Simulation summary

formula; space group; functional; result
SrPd9As2; I41/amd; DFT (r2SCAN); "electric field gradient Vzz at Sr 0.85 ×10²¹ V/m²; asymmetry parameter η of the Sr EFG tensor 0.00; absolute value of the nuclear quadrupole coupling constant of strontium 6.28 MHz; max. NQR freq. (Sr) 1.05 MHz; electric field gradient Vzz at As 5.79 ×10²¹ V/m²; asymmetry parameter η of the As EFG tensor 0.86"
In2PaBr6; P21/c; r²SCAN+rVV10; "electric field gradient Vzz at In -1.45 ×10²¹ V/m²; asymmetry parameter η of the In EFG tensor 0.49; absolute value of the nuclear quadrupole coupling constant of indium 27.1 MHz; max. NQR freq. (In) 4.43 MHz"
Hf₂ZrNi; P4/mmm; DFT (r2SCAN); "electric field gradient Vzz at Hf 6.39 ×10²¹ V/m²; asymmetry parameter η of the Hf EFG tensor 0.00; absolute value of the nuclear quadrupole coupling constant of hafnium 521 MHz; max. NQR freq. (Hf) 112 MHz; electric field gradient Vzz at Zr 1.56 ×10²¹ V/m²; asymmetry parameter η of the Zr EFG tensor 0.00"
K₂NaLiI₄; Imma; r²SCAN+rVV10; "electric field gradient Vzz at Na -0.21 ×10²¹ V/m²; asymmetry parameter η of the Na EFG tensor 0.24; absolute value of the nuclear quadrupole coupling constant of sodium 0.518 MHz; max. NQR freq. (Na) 0.261 MHz; electric field gradient Vzz at Li -0.016 ×10²¹ V/m²; asymmetry parameter η of the Li EFG tensor 0.48"
MnV₄S₈; F4̄3m; DFT (r2SCAN); "electric field gradient Vzz at Mn 0.00 ×10²¹ V/m²; electric field gradient Vzz at V -0.56 ×10²¹ V/m²; asymmetry parameter η of the V EFG tensor 0.00; absolute value of the nuclear quadrupole coupling constant of vanadium 0.706 MHz; max. NQR freq. (V) 0.151 MHz"
Sr₈Cu₄Mn₆O₁₅S₄; C2/m; DFT (r2SCAN); "electric field gradient Vzz at S 1.89 ×10²¹ V/m²; asymmetry parameter η of the S EFG tensor 0.12; absolute value of the nuclear quadrupole coupling constant of sulfur 3.17 MHz; max. NQR freq. (S) 1.59 MHz"
Sr5AgAu; P21/m; DFT (r2SCAN); "electric field gradient Vzz at Ag -4.52 ×10²¹ V/m²; asymmetry parameter η of the Ag EFG tensor 0.16"
CoMn₂Br₆; C2/m; r²SCAN+U+rVV10; "electric field gradient Vzz at Co -7.39 ×10²¹ V/m²; asymmetry parameter η of the Co EFG tensor 0.15; absolute value of the nuclear quadrupole coupling constant of cobalt 75.1 MHz; max. NQR freq. (Co) 16.1 MHz; electric field gradient Vzz at Mn -2.77 ×10²¹ V/m²; asymmetry parameter η of the Mn EFG tensor 0.02"
Ca₂RhPd; P4/mmm; DFT (r2SCAN); "electric field gradient Vzz at Pd -2.94 ×10²¹ V/m²; asymmetry parameter η of the Pd EFG tensor 0.00; absolute value of the nuclear quadrupole coupling constant of palladium 46.9 MHz; max. NQR freq. (Pd) 14.1 MHz"
Na₃CeSn₂Se₆; C2/m; r²SCAN+rVV10; "electric field gradient Vzz at Sn -0.09 ×10²¹ V/m²; asymmetry parameter η of the Sn EFG tensor 0.37"
BOF; Cm; r²SCAN+rVV10; "electric field gradient Vzz at B 2.63 ×10²¹ V/m²; asymmetry parameter η of the B EFG tensor 0.39; absolute value of the nuclear quadrupole coupling constant of boron 2.58 MHz; max. NQR freq. (B) 1.32 MHz; electric field gradient Vzz at O 9.21 ×10²¹ V/m²; asymmetry parameter η of the O EFG tensor 0.51"
La₃Cr₂CmV₂O₁₂; Pmm2; r²SCAN+U; "electric field gradient Vzz at Cr -1.10 ×10²¹ V/m²; asymmetry parameter η of the Cr EFG tensor 0.81; absolute value of the nuclear quadrupole coupling constant of chromium 3.98 MHz; max. NQR freq. (Cr) 2.20 MHz; electric field gradient Vzz at V 7.43 ×10²¹ V/m²; asymmetry parameter η of the V EFG tensor 0.53"
Hf₂ZrCu; P4/mmm; DFT (r2SCAN); "electric field gradient Vzz at Hf 4.03 ×10²¹ V/m²; asymmetry parameter η of the Hf EFG tensor 0.00; absolute value of the nuclear quadrupole coupling constant of hafnium 329 MHz; max. NQR freq. (Hf) 70.4 MHz; electric field gradient Vzz at Zr -4.08 ×10²¹ V/m²; asymmetry parameter η of the Zr EFG tensor 0.00"
PbBrCl; R3̄m; r²SCAN+rVV10; "electric field gradient Vzz at Br -1.56 ×10²¹ V/m²; asymmetry parameter η of the Br EFG tensor 0.00; absolute value of the nuclear quadrupole coupling constant of bromine 11.7 MHz; max. NQR freq. (Br) 5.83 MHz; electric field gradient Vzz at Cl -2.77 ×10²¹ V/m²; asymmetry parameter η of the Cl EFG tensor 0.00"
TiTa₂Nb; P4/mmm; DFT (r2SCAN); "electric field gradient Vzz at Ti 0.57 ×10²¹ V/m²; asymmetry parameter η of the Ti EFG tensor 0.60; absolute value of the nuclear quadrupole coupling constant of titanium 3.43 MHz; max. NQR freq. (Ti) 0.707 MHz; electric field gradient Vzz at Ta -9.27 ×10²¹ V/m²; asymmetry parameter η of the Ta EFG tensor 0.61"
Ba₄O₃F; Pm3̄m; DFT (r2SCAN); "electric field gradient Vzz at O -0.89 ×10²¹ V/m²; asymmetry parameter η of the O EFG tensor 0.00; absolute value of the nuclear quadrupole coupling constant of oxygen 0.548 MHz; max. NQR freq. (O) 0.164 MHz; electric field gradient Vzz at F 0.00 ×10²¹ V/m²"
Hf₂MnCoIr₂Al₂; P4̄m2; DFT (r2SCAN); "electric field gradient Vzz at Al -0.42 ×10²¹ V/m²; asymmetry parameter η of the Al EFG tensor 0.12; absolute value of the nuclear quadrupole coupling constant of aluminum 1.48 MHz; max. NQR freq. (Al) 0.443 MHz"
AgHg₂O₂(NO₃); Pnma; r²SCAN+rVV10; "electric field gradient Vzz at Ag -12.7 ×10²¹ V/m²; asymmetry parameter η of the Ag EFG tensor 0.55"
AlTa₄S₈; F4̄3m; DFT (r2SCAN); "electric field gradient Vzz at Al 0.00 ×10²¹ V/m²; electric field gradient Vzz at Ta 5.73 ×10²¹ V/m²; asymmetry parameter η of the Ta EFG tensor 0.00; absolute value of the nuclear quadrupole coupling constant of tantalum 439 MHz; max. NQR freq. (Ta) 94.0 MHz"
Cu₂CdSiTe₂Se₂; Fmm2; r²SCAN+rVV10; "electric field gradient Vzz at Si 0.35 ×10²¹ V/m²; asymmetry parameter η of the Si EFG tensor 0.64; electric field gradient Vzz at Te 37.7 ×10²¹ V/m²; asymmetry parameter η of the Te EFG tensor 0.58; electric field gradient Vzz at Se 23.3 ×10²¹ V/m²; asymmetry parameter η of the Se EFG tensor 0.02"
Y4PdAl; C2/c; DFT (r2SCAN); "electric field gradient Vzz at Pd 12.5 ×10²¹ V/m²; asymmetry parameter η of the Pd EFG tensor 0.54; absolute value of the nuclear quadrupole coupling constant of palladium 200 MHz; max. NQR freq. (Pd) 57.2 MHz; electric field gradient Vzz at Al 2.53 ×10²¹ V/m²; asymmetry parameter η of the Al EFG tensor 0.29"
Ag3Sb; Pmm2; DFT (r2SCAN); "electric field gradient Vzz at Sb 11.6 ×10²¹ V/m²; asymmetry parameter η of the Sb EFG tensor 0.78; absolute value of the nuclear quadrupole coupling constant of antimony 152 MHz; max. NQR freq. (Sb) 41.6 MHz"
SrTi₃Bi₄; Fmmm; r²SCAN+rVV10; "electric field gradient Vzz at Sr -0.43 ×10²¹ V/m²; asymmetry parameter η of the Sr EFG tensor 0.89; absolute value of the nuclear quadrupole coupling constant of strontium 3.18 MHz; max. NQR freq. (Sr) 0.494 MHz"
Sc₄ZnGaO; Cmcm; DFT (r2SCAN); "electric field gradient Vzz at Zn 3.19 ×10²¹ V/m²; asymmetry parameter η of the Zn EFG tensor 0.09; absolute value of the nuclear quadrupole coupling constant of zinc 9.41 MHz; max. NQR freq. (Zn) 2.82 MHz; electric field gradient Vzz at Ga -0.88 ×10²¹ V/m²; asymmetry parameter η of the Ga EFG tensor 0.17"
V2W3Al; C2/m; DFT (r2SCAN); "electric field gradient Vzz at Al 0.77 ×10²¹ V/m²; asymmetry parameter η of the Al EFG tensor 0.91; absolute value of the nuclear quadrupole coupling constant of aluminum 2.75 MHz; max. NQR freq. (Al) 0.737 MHz"
Ba₂Pt₄InSn; P3̄m1; DFT (r2SCAN); "electric field gradient Vzz at Ba -15.2 ×10²¹ V/m²; asymmetry parameter η of the Ba EFG tensor 0.00; absolute value of the nuclear quadrupole coupling constant of barium 86.8 MHz; max. NQR freq. (Ba) 43.4 MHz; electric field gradient Vzz at In 22.5 ×10²¹ V/m²; asymmetry parameter η of the In EFG tensor 0.00"
TiV2C2; Immm; DFT (r2SCAN); "electric field gradient Vzz at Ti 8.30 ×10²¹ V/m²; asymmetry parameter η of the Ti EFG tensor 0.08; absolute value of the nuclear quadrupole coupling constant of titanium 49.6 MHz; max. NQR freq. (Ti) 10.6 MHz; electric field gradient Vzz at V -6.42 ×10²¹ V/m²; asymmetry parameter η of the V EFG tensor 0.47"
AgAu2; Immm; DFT (r2SCAN); "electric field gradient Vzz at Ag 2.42 ×10²¹ V/m²; asymmetry parameter η of the Ag EFG tensor 0.41"
Sc₅BiSb₄; Immm; r²SCAN+rVV10; "electric field gradient Vzz at Bi -3.45 ×10²¹ V/m²; asymmetry parameter η of the Bi EFG tensor 0.20; absolute value of the nuclear quadrupole coupling constant of bismuth 35.2 MHz; max. NQR freq. (Bi) 5.85 MHz"
Au4Bi; Imma; DFT (r2SCAN); "electric field gradient Vzz at Bi -13.7 ×10²¹ V/m²; absolute value of the nuclear quadrupole coupling constant of bismuth 139 MHz; max. NQR freq. (Bi) 23.2 MHz"
Mn₃SnN antiperovskite; -; DFT (r2SCAN); "electric field gradient Vzz at N 0.84 ×10²¹ V/m²; asymmetry parameter η of the N EFG tensor 0.00; absolute value of the nuclear quadrupole coupling constant of nitrogen 0.417 MHz; max. NQR freq. (N) 0.312 MHz"
C18H17FO2S; P-1; r²SCAN+rVV10; "electric field gradient Vzz at S -19.5 ×10²¹ V/m²; asymmetry parameter η of the S EFG tensor 0.14; absolute value of the nuclear quadrupole coupling constant of sulfur 32.8 MHz; max. NQR freq. (S) 16.4 MHz; electric field gradient Vzz at F 27.3 ×10²¹ V/m²; asymmetry parameter η of the F EFG tensor 0.18"